First-principles data

Task: estimate the r2SCAN+rVV10 result for BaAg2Sb2 (P4/nmm, No. 129).
Answer: wavelength of the dip in R(λ) 700 nm and dip reflectivity R_dip 28 %

Q: What does r2SCAN give for Li2MgRhO4 (P2/m)?
A: The wavelength of the dip in R(λ) is 570 nm and the dip reflectivity R_dip is 12 %.

Q: What does r2SCAN give for ScMg2Ga6 (P6/mmm)?
A: The wavelength of the dip in R(λ) is 670 nm and the dip reflectivity R_dip is 70 %.

Q: What does r2SCAN give for Ni2RhSn4 (R-3m, No. 166)?
A: The wavelength of the dip in R(λ) is 670 nm and the dip reflectivity R_dip is 51 %.

Q: What does r2SCAN give for Sr2SnGe2 (P4/mbm, No. 127)?
A: The wavelength of the dip in R(λ) is 400 nm and the dip reflectivity R_dip is 39 %.

Task: estimate the r2SCAN result for Sc4RhPd2Au (R-3m).
Answer: wavelength of the dip in R(λ) 450 nm and dip reflectivity R_dip 23 %

Task: estimate the r2SCAN result for Ca2PdAuAl4 (Amm2, No. 38).
Answer: wavelength of the dip in R(λ) 530 nm and dip reflectivity R_dip 48 %

Q: What does r2SCAN give for La8CO4N3 (R-3m)?
A: The wavelength of the dip in R(λ) is 560 nm and the dip reflectivity R_dip is 9 %.

Task: estimate the r2SCAN result for ScNi4Cd (F-43m, No. 216).
Answer: wavelength of the dip in R(λ) 410 nm and dip reflectivity R_dip 43 %

Task: estimate the r2SCAN result for ScFe4Zn8 (I4/mmm).
Answer: wavelength of the dip in R(λ) 650 nm and dip reflectivity R_dip 52 %

Task: estimate the r2SCAN result for Ru5RhAl6 (Cmmm, No. 65).
Answer: wavelength of the dip in R(λ) 560 nm and dip reflectivity R_dip 28 %

Task: estimate the r2SCAN+U result for BaLaMn2O5 (P4/mmm, No. 123).
Answer: wavelength of the dip in R(λ) 740 nm and dip reflectivity R_dip 6 %

Q: What does r2SCAN give for LaMgZnGe2 (I-4m2, No. 119)?
A: The wavelength of the dip in R(λ) is 440 nm and the dip reflectivity R_dip is 49 %.

Q: What does r2SCAN give for HoCu2Si2 (I4/mmm)?
A: The wavelength of the dip in R(λ) is 510 nm and the dip reflectivity R_dip is 44 %.

Q: What does r2SCAN give for Ca3Mg7Ir4 (C2/m, No. 12)?
A: The wavelength of the dip in R(λ) is 420 nm and the dip reflectivity R_dip is 55 %.

Q: What does r2SCAN give for La2NiGa7 (P4mm, No. 99)?
A: The wavelength of the dip in R(λ) is 400 nm and the dip reflectivity R_dip is 55 %.